DFT results

crystal	space group	method	result
Ti2ZnO	Cmcm	r²SCAN	volume of the unit cell 200.3 Å³; number of formula units Z 4
WCo2Be	Fm-3m	r²SCAN	unit cell volume 181.4 Å³; number of formula units Z 4; volume per atom 11.34 Å³
LaYMn2Co2P4	C222, #21	MACE-MPA-0 (machine-learned potential)	volume of the unit cell (20 atoms) 295.4 Å³
SrTiB4	Cmmm, #65	PET-OMat-S (machine-learned potential)	unit-cell volume 131.2 Å³; number of formula units Z 2; volume per atom 10.94 Å³
Sn7C	Pmm2, #25	GGA-PBEsol	conventional cell volume 232.5 Å³; number of atoms in the cell 8
Au4InSn2Bi	I4/mmm	r²SCAN	unit cell volume 378.4 Å³; number of formula units Z 2
Co2PtNi2	I4/mmm, #139	r²SCAN	volume of the conventional unit cell 117.2 Å³; number of atoms in the cell 10
Mg2NiZn3	P6_3/mmc, #194	r²SCAN	cell volume (Z = 2) 180.1 Å³